Calculated properties

## CaMo2O4 (Fd-3m), (100) surface
r2SCAN+U results
adsorption energy of H on an anion: 0.44 eV